Simulation summary

formula; symmetry; system; functional; surface IP [eV]
Y3Cu3Sb4; I-43d, #220; (100) surface, outermost layer half a layer of Y2Cu2, subsurface 2 Sb, from the bulk band edges; DFT-r2SCAN; 4.02